Calculated properties

r2SCAN+rVV10 with HSE06 band edges gives antisite selenium on the thallium sublattice in Tl₂HfSe₃ (P2₁/m) (Wyckoff position 2e (0.06, 0.25, 0.16), at the chemical potential limit most favorable to the defect) a formation energy with Fermi level in mid gap of 0.38 eV. r2SCAN gives PtP₂O₆ (Pmna) an isochoric specific heat at 298 K of 0.392 J/(g K).